Computed values

Rb3NpO4 in P2/c by r²SCAN → saturation magnetization 0.15 T
Fe1 Ni1 Pd1 in I4mm, #107 by r²SCAN → saturation magnetization 1.27 T, spin polarization at the Fermi level -57 %